Compound; Space group; Case; Theory; Maximum first-shell bond length around cadmium [Å]; (V − V_0)/V_0 [%]
Cd3In2GaP3Se3; Cm; at 2 GPa; HSE06; 2.640; -3.008
ordered Cd0.2Hg0.8Se0.4Te0.6; C2/m; pressurized to 3 GPa; r2SCAN; 2.887; -5.214